First-principles data

With HSE06, we obtain for a substitutionally disordered alloy of Cu0.75Ag0.25AlTe2 [I-42d] an energy gap Eg from the VBM to the CB valley at k ≈ (0.06, 0, 1) of 2.39 eV and an energy gap to the conduction band edge at the zone-boundary point k = (0.5, 0.5, 0) of 2.41 eV.
Calculations on MgZr4Ag [P4/mmm] with r2SCAN yield a DOS at the Fermi level of 0.78 per eV per atom.
With r²SCAN+D3(BJ)-ATM, we obtain for Bi2STeCl2 [P3m1] (+1% uniaxial strain along [0001]) a strain energy per atom of 0.163 meV per atom and a uniaxial stress (tension positive) of 0.172 GPa.
With N12, we obtain for PdRhSe3(10-10) surface [R-3] (film thickness 7.3 Å) (remark: doubtful: it includes the strain energy of another functional's geometry) a surface energy σ of 0.53 J m-2.